First-principles data

1. HfIr2Ga in I4/mmm: DFT-LDA unit cell volume 120.4 Å³, number of formula units Z 2
2. Zr2PCl2 in R-3m: r2SCAN+rVV10 unit cell volume (hexagonal axes) 310.5 Å³, number of atoms in the cell 15